Computed values

crystal	space group	method	remark	result
orthorhombic Ni2Li3F7	Cmc21, orthorhombic	r2SCAN+U	-	energy above hull 25 meV/atom; density 3.80 g/cm³
orthorhombic GaZn2La6	Fmmm, orthorhombic	r²SCAN	-	elastic constant (C11) 70.4 GPa; elastic constant (C12) 26.3 GPa; elastic constant (C13) 23.3 GPa; elastic constant (C22) 47.0 GPa; elastic constant (C23) 26.2 GPa; elastic constant (C33) 69.4 GPa
amorphous Al40Si30Y30 oxynitride with 12% N	-	r2SCAN+rVV10	a learned potential made the glass	mean Born charge (Al) 2.71 e; mean Born charge (N) -2.26 e; mean Born charge (O) -1.97 e; mean Born charge (Si) 3.14 e; mean Born charge (Y) 3.64 e
orthorhombic VNbSi	Pnma, orthorhombic	r²SCAN	-	states at the Fermi level per eV per atom of its element (Nb 4d) 0.48; states at the Fermi level per eV per atom of its element (V 3d) 0.56; states at the Fermi level per eV per atom of its element (Si 3p) 0.050